Computed values

r²SCAN+rVV10 run on C6H16N2O10Te2V2 (P-1) finished: valence-band separation E_v1 − E_v2 = 0.27 eV
r2SCAN meta-GGA run on monoclinic Ca₃Ag₄Al₇ (C2/m, #12) finished: D_calc = 4.39 g cm⁻³, E_compound − E_competing phases = 35 meV per atom, cohesive energy of the solid = 3.35 eV per atom, electronic density of states at the Fermi level N(E_F) = 0.36 per eV per atom
r2SCAN meta-GGA run on ScSe2 (C2/m), (20-1) surface, ending in Se over ScSe finished: γ_surf = 0.35 J/m²
r²SCAN+rVV10 run on triclinic NaAg₂IrBr₈ (P1̄, #2) finished: DOS at the Fermi level (SOC included) = 0.36 per eV per atom
r2SCAN meta-GGA run on monoclinic HfNb₂Al (P2₁/m, #11) finished: magnitude of the Al quadrupole coupling constant = 7.73 MHz, highest-frequency Al NQR line = 2.31 MHz
HSE06 hybrid DFT run on zincblende SiGe (F4̄3m, #216), complex of a F interstitial and a vacancy on the Si sublattice, ordered alloy (remark: v_Si–F_i(0) can rearrange into a lower defect; F_i can rearrange into a lower defect) finished: binding energy of the complex (positive means attraction) for E_F at midgap = 1.35 eV, binding energy of the complex (positive means attraction) for neutral defects = 2.08 eV
HSE06 hybrid DFT run on tetragonal Tl₃Cd₂Cl₇ (I4/mmm, #139) (remark: without LO-TO splitting) finished: highest-frequency Γ mode without LO–TO splitting = 233 cm^-1
r²SCAN+rVV10 run on triclinic C₁₀H₈CdClN₃S (P1̄, #2) finished: electron eff. mass (16° off the (100) normal) = 2.0 m_e, conduction-band effective mass along b = 2.6 m_e
HSE03 run on MgMoF6 (C2/m), sheet, 2 layers finished: surface ionization potential (IP) = 7.53 eV
r²SCAN+rVV10 run on monoclinic V₂SeS₃ (C2/m, #12) finished: total magnetic moment per atom = 0.34 Bohr magnetons per atom
r²SCAN with HSE06's shift run on amorphous Bi52Al32Zr16 oxide (remark: a learned potential made the glass) finished: computed Tauc-plot optical bandgap = 3.524 eV, refractive index n at λ = 633 nm = 2.196
r²SCAN+rVV10 run on monoclinic SrAs₂ (P2₁/m, #11) finished: elastic constant C44 = 36.1 GPa, elastic constant C55 = 20.6 GPa, elastic constant C66 = 38.7 GPa, elastic constant C15 = -9.1 GPa, elastic constant C25 = 10.2 GPa, elastic constant C35 = -5.8 GPa
r2SCAN meta-GGA run on tetragonal CaIr₂AlSi (P4/nmm, #129) finished: CIE 1976 lightness = 78, color coordinate a* = -1, CIELAB b* (+ yellow, − blue) = 5, metric chroma C*_ab = 6
r²SCAN + SOC run on monoclinic Ag₂SiSe₃ (P2₁/c, #14), free carriers (electrons) finished: S at carrier concentration 1e+18 cm⁻³ and T = 600 K = -364 uV/K, S at carrier concentration 1e+19 cm⁻³ and T = 600 K = -179 uV/K, S at carrier concentration 1e+20 cm⁻³ and T = 600 K = -61 uV/K
PET-OMAD-S (machine-learned potential) run on cubic LaAu₃B (Pm3̄m, #221) finished: Voigt–Reuss–Hill shear modulus = 24.21 GPa, polycrystalline Young's modulus (Hill) = 67.92 GPa, elastic stiffness constant C11 = 164.2 GPa, elastic stiffness constant C12 = 92.42 GPa, elastic stiffness constant C44 = 18.51 GPa, VRH Poisson's ratio = 0.403
r²SCAN + SOC run on monoclinic CaBiO₃ (C2/m, #12) finished: electronic band gap at the r2SCAN+SOC level = 0.76 eV
SCAN run on Ru2PtNi (P4mm) finished: mean atomic volume = 12.9 A^3/atom
r²SCAN + SOC run on ScMn3Rh4 (Im-3m) finished: local orbital moment on Mn for spin quantisation along the a axis = 0.013 μ_B, local orbital moment on Rh for spin quantisation along the a axis = 0.008 μ_B
r²SCAN+rVV10 run on InGe2As (Pmn21), (010) surface finished: surface ionization potential (IP) = 4.46 eV
BEEF-vdW run on HfZr2TiN4 (I-4m2) finished: average DOS within approximately ±0.4 eV of the Fermi level = 0.419 states/eV per atom
r2SCAN meta-GGA run on Bi24O33(PO4)2 (P222) finished: ΔE_f = -1.44 eV per atom
r²SCAN+rVV10 run on hexagonal hafnium(IV) telluride (HfTe₂) (P6₃mc, #186) finished: real part of the dielectric function at 633 nm = -3.0, absorptive part ε_2 of the complex permittivity for 633 nm light = 12
r2SCAN meta-GGA run on tetragonal HfTi₂Pd₉ (P4/mmm, #123) finished: product of resistivity and electron mean free path along the least favourable axis = 71.0 ×10⁻¹⁶ Ω m², spin polarization P of the electric current = 13 %
r2SCAN meta-GGA run on CeOS (P4/nmm) finished: valence-band separation E_v1 − E_v2 = 0.00 eV